DFT results

PdRb2Cs2Te2Cl2 (space group Cmcm, #63), interstitial hydrogen (H_i) | r2SCAN+rVV10, against HSE06's band edges | defect's deepest level, from the nearer band edge: 0.45 eV | defect's donor level, below the conduction-band bottom: 0.67 eV | defect's acceptor level, above the valence-band top: 0.79 eV | formation energy of interstitial H⁺ at the valence-band top: 1.22 eV